Co3Ni (Pmmn) by PBEsol+DMFT => electronic specific-heat coefficient γ 73.60 mJ/(mol K²)